Calculated properties

Formula; Symmetry; System; Method; Remark; Result
copper indium telluride (103) covered by hexagonal molybdenum disulfide (0001); -; -; r²SCAN+rVV10; -; "ideal work of separation (W_sep) 0.26 J/m^2; shortest nearest-neighbor distance across the interface 2.25 Å; dipole-induced potential shift at the interface -0.08 eV"
β-Si3N4; P63/m, no. 176; C_{Si}-V_{N} pair; HSE06 hybrid DFT; "C_Si–v_N(-3) can rearrange into a lower defect; C_Si–v_N can rearrange into a lower defect; shallow levels aren't counted"; lower limit of the stable charge-state range -3 e
Al5Cu2Sr; Immm, no. 71; -; r2SCAN meta-GGA; -; "Sr 4d PDOS at E_F (states/eV/Sr atom) 0.26; Cu 3d PDOS at E_F (states/eV/Cu atom) 0.065; Al 3p PDOS at E_F (states/eV/Al atom) 0.23"
Zn14Cd7Mg14GeSe34 (010); Cm, no. 8; -; r2SCAN meta-GGA; -; γ_surf 0.40 J/m^2
OsSe2 (110); Pnnm, no. 58; -; r2SCAN meta-GGA; -; γ_surf 1.29 J/m^2
In2MnCl2F2; C2/m, no. 12; -; HSE06 hybrid DFT; -; calculated min. direct gap 3.07 eV
Ir3ScSi7; R-3c, no. 167; -; r2SCAN meta-GGA; -; "mean net atomic charge of Sc from Bader analysis 1.73 e; mean net atomic charge of Ir from Bader analysis -2.05 e; mean net atomic charge of Si from Bader analysis 0.63 e"
Tl3AgF6; C2/m; -; r2SCAN meta-GGA; -; ΔH_f -1.84 eV per atom
GaTa4Te4Se4; F-43m; -; r²SCAN+rVV10; -; D_calc 8.31 g/cm3
Ca6Sr2P; Fm-3m, no. 225; -; r2SCAN meta-GGA; -; "ε_2^inter(3 eV) 3.0; ε_2^inter(5 eV) 2.6"
BaTi2F10; C2/c; -; r2SCAN meta-GGA; -; ΔH_f -3.81 eV per atom
Sr6O14; P-1, no. 2; -; r2SCAN meta-GGA; -; "highest magnetic moment on any atom 0.27 Bohr magnetons; μ_0M 0.00 T; energy change from FM to the most stable non-FM ordering -6 meV per magnetic atom"
NaHoS2; R-3m; -; r²SCAN shifted to the HSE06 gap; -; "long-wavelength index of refraction 2.20; ion-clamped dielectric constant 4.85; optical constant n at 589 nm 2.30; birefringence in the long-wavelength limit 0.111; 589 nm birefringence 0.136; Abbe number V_d 17"
NiPd2Cu; P4/mmm; -; r2SCAN meta-GGA; -; "ε_2^inter(3 eV) 11; ε_2^inter(5 eV) 5.0"
Ge2As2Te5; P-3m1; -; HSE06 hybrid DFT; -; "calculated largest energy gap near the Fermi level 0.535 eV; calculated energy gap between occupied and unoccupied states 0.535 eV"
Ca2GaGeP; P21/m; -; r²SCAN+rVV10; -; hydrostatic bulk modulus 41.1 GPa